Bi2CmO4At [P4/mmm] by r2SCAN → conduction-band effective mass parallel to the ab plane 0.14 m_0, electron effective mass m_e* along the c direction 0.54 m_0
Ba3CoSb2O9 [P-3m1] by r2SCAN+U → conduction-band effective mass parallel to the ab plane 0.24 m_0, electron effective mass m_e* along the c direction 0.28 m_0